DFT results

r2SCAN predicts that the 99Ru Mössbauer effect in Ru2TiGa (P4/mmm) has a ruthenium isomer shift referenced to metallic ruthenium of -0.33 mm/s, an e²qQ for Ru of -0.39 mm/s, an electric field gradient V_zz at Ru of -5.08 ×10²¹ V/m² and a η of the EFG at Ru of 0.28.
SevenNet-0 (machine-learned potential) predicts that TaPO (P2_1/c) has a lowest optical-branch frequency at the BZ center (negative for an imaginary mode) of -72.64 cm⁻¹.
r2SCAN predicts that PtGa5 (I4/mcm) has a mean imaginary dielectric constant ε₂ due to interband transitions at wavelengths of 800 to 2500 nm of 36.
r²SCAN+U predicts that LuWO4(010) (P2/c) (outermost layer 2 O, subsurface Lu) has a site-projected magnetic moment of the outermost W atoms of 0.37 μ_B.
r2SCAN predicts that BeZnSi2P4 (I-4) has a formation enthalpy of -0.42 eV per atom.
HSE06 predicts that Mg_{Al} in Al4SnSe7 (Pc) (at (0.5, 0.07, 0.0), Wyckoff 2a) has a donor level (+/0) above E_v of 0.54 eV, a donor level (+/0) below E_c of 2.67 eV, an acceptor level (0/-) above E_v of 0.61 eV and an acceptor level (0/-) below E_c of 2.60 eV.
r²SCAN+rVV10 gives SrCa2Ni (Cmcm) a shortest Ca–Ni distance of 2.96 Å and a shortest Sr–Ni distance of 3.03 Å.
r2SCAN predicts that TiAuZn (P6_3/mmc) has a ħω_p of 2.68 eV, a r.m.s. Fermi speed of 3.01 ×10⁵ m/s, a ρ·λ of 22.3 ×10⁻¹⁶ Ω m², a minimum unscreened plasma frequency of 2.66 eV, a Drude plasma energy (maximum over directions) of 2.69 eV and a ρλ product along the best axis of 21.5 ×10⁻¹⁶ Ω m².
r²SCAN+rVV10 gives Sr2ZnAsP (Cmc21) a highest phonon frequency ω_max of 296 cm⁻¹, a maximum longitudinal phonon frequency at the Gamma point of 296 cm⁻¹, a mean phonon frequency of 149 cm⁻¹, a first-moment Debye temperature of 285 K, a max. phononic bandgap width of 39 cm⁻¹ and a zero-point energy of 27.6 meV per atom.
r²SCAN+U gives Rb2CrF5 (Pnma) a linear pressure coefficient of E_g of 18.5 meV/GPa, a calculated dE_g/d ln V of -0.70 eV, a calculated dE_g^dir/d ln V of -0.70 eV, a d ln M/d ln V of 0.03 and a K of 38.0 GPa.
r2SCAN gives Ba3SrGe2Te8 (Pm) (remark: doubtful) a direction-averaged optical dielectric constant of 6.960 and a directionally averaged long-wavelength refractive index of 2.638.
PBEsol, with HSE06's band energies gives Cd3Se2S (Cc) an ambipolar mobility of 94 cm²/(V s).
r²SCAN+rVV10 predicts that Sb3AsS6 (P21/m) has a conduction-band effective mass of 0.42 m_0.
PBEsol+D3(BJ) gives BeCdSiO4 (I-4) a calculated E_gap of 3.00 eV.
MACE-MPA-0 (machine-learned potential) predicts that Ru7Rh2Ni (P3m1) has a K_0 of 310 GPa.
r2SCAN gives La5Mg8Sn8 (C2/m) a number of 5d electrons per lanthanum atom in filled states of 2.2, a mean energy of the filled lanthanum 5d states measured from the Fermi level of -2.40 eV, a number of 4f electrons per lanthanum atom in filled states of 0.2, a mean energy of the filled lanthanum 4f states measured from the Fermi level of -1.55 eV, a number of 5s electrons per tin atom in filled states of 1.5 and a mean energy of the filled tin 5s states measured from the Fermi level of -7.77 eV.